Calculated properties

| crystal | symmetry | method | result |
|---|---|---|---|
| TiTa₃C₃Si | R3m, rhombohedral | DFT (PBEsol) | unit cell volume (hexagonal axes, Z = 3) 290.2 Å³ |
| rock salt strontium monoselenide | Fm3̄m, cubic | optB86b-vdW | unit cell volume 242.9 Å³; number of formula units Z 4 |